Calculated properties

With a learned potential, we obtain for amorphous silicon scandium titanium oxynitride (Si0.73Sc0.19Ti0.08O1.739N0.111) a density of 2.560 g/cm³, a number density of 70.589 atoms/nm³ and a mean coordination of the cations of 4.303.